DFT results

With Eliashberg theory (on r2SCAN's linear response, with PBEsol's spin-orbit correction), we obtain for Hf₄N₃ (space group R3̄m) (spin-orbit: if heavy) a coherence length without defects in r2SCAN, with any correction for spin-orbit coupling of 160 nm, a spread of the superconducting gap over the Fermi surface in r2SCAN, with any correction for spin-orbit coupling of 69 % and a product of λ and the phonons' mean square energy in r2SCAN, with any correction for spin-orbit coupling of 810 meV².